At the r2SCAN+rVV10 with HSE06 band edges level, Cs vacancy in Cs3Pr2PmS6 (space group C2/m) (site 4g at 0 0.33 0, in the growth that favours it most) (remark: further charges may be stable) shows a defect formation energy at mid-gap of 0.53 eV. According to r²SCAN, CuNa2KO2 (space group I4mm) has a distance to the convex hull of 7 meV/atom, an E_coh per atom of 3.33 eV/atom and a mass per unit volume of 2.98 g cm⁻³. At the r²SCAN level, Ni3Y2B6 (space group Cmmm) shows an absorptive part of the interband relative permittivity at 3 eV of 12 and an absorptive part of the interband relative permittivity at 5 eV of 6.3. According to r²SCAN, Y2Ru3Pd (space group R-3m) has an average Bader volume of Y of 14.6 Å³, an average Bader volume of Ru of 19.5 Å³ and an average Bader volume of Pd of 19.6 Å³. At the r2SCAN+U level, ScCrO3 (space group Pnma) shows a net spin moment of 0.0 μ_B/atom. According to PBEsol, Al2In4As3Sb3 (space group P3m1) (on the lattice of In4Al2P3Sb3) has a lowest Γ-point phonon frequency excluding acoustic modes (imaginary reported as negative) of 22.79 cm⁻¹. At the r2SCAN with HSE06 band edges level, the point defect Co_Hf in cubic V2HfO7 (space group Pa-3) (remark: further charges may be stable) shows a number of unpaired electrons per defect of charge +2 of 3, a number of unpaired electrons per defect of charge +1 of 2, a number of unpaired electrons per defect of charge -1 of 0.00 and a number of unpaired electrons per defect of charge -2 of 3. According to HSE06, Fe2FrCl8 (space group C2/m) has a maximum magnitude of the atomic-sphere moment μ(Fe) of 3.84 μB and a maximum magnitude of the atomic-sphere moment μ(Cl) of 0.15 μB. At the r²SCAN level, ordered MgGa1.5Al1.5 (space group Pmmm) shows a plasma frequency of 9.38 eV, an rms band velocity at the Fermi level of 13.2 ×10⁵ m/s, a bulk resistivity × electron mean free path of 7.68 ×10⁻¹⁶ Ω m², a lowest free-carrier plasma energy of 9.30 eV, a maximum plasma frequency of 9.51 eV and a resistivity scaling figure of merit ρλ for the best axis of 7.60 ×10⁻¹⁶ Ω m². At the HSE06 with spin–orbit coupling level, p-type conduction in fluorite CdF2 shows a largest ratio of power factor to scattering time at 300 K of 42 ×10¹⁰ W/(m K² s), a largest ratio of power factor to scattering time at 600 K of 61 ×10¹⁰ W/(m K² s) and a largest ratio of power factor to scattering time at 900 K of 66 ×10¹⁰ W/(m K² s). At the r²SCAN level, CaNi2Zn2 (space group I4/mmm) shows a plasma frequency of 4.05 eV, an rms band velocity at the Fermi level of 5.10 ×10⁵ m/s, a bulk resistivity × electron mean free path of 16.8 ×10⁻¹⁶ Ω m², a lowest free-carrier plasma energy of 3.24 eV, a maximum plasma frequency of 4.39 eV and a resistivity scaling figure of merit ρλ for the best axis of 15.2 ×10⁻¹⁶ Ω m². At the HSE06 level, NbScSr2O6 (space group Fm-3m) (on the lattice of Sr2AlNbO6) shows a calculated VBM–CBM gap of 4.5 eV. According to r²SCAN, Al2Ca3P4 (space group C2/c) has a V/N of 22 Å^3/atom. At the r2SCAN+rVV10 level, AuPtSe4 (space group C2/m) shows a Fermi-level density of states g(EF) in the presence of SOC of 0.32 per eV per atom. At the r²SCAN level, Zn4BeSeTe4 (space group R3m) shows a ΔHf of -0.6 eV/atom. At the r2SCAN+rVV10 level, K6H2Cl3F (space group C2/m) shows a K 3p orbital occupancy per atom of 6.0, a VBM-referenced center of mass of the occupied K 3p partial DOS of -12.60 eV, a H 1s orbital occupancy per atom of 1.6, a VBM-referenced center of mass of the occupied H 1s partial DOS of -0.16 eV, a Cl 3p orbital occupancy per atom of 5.8 and a VBM-referenced center of mass of the occupied Cl 3p partial DOS of -2.21 eV.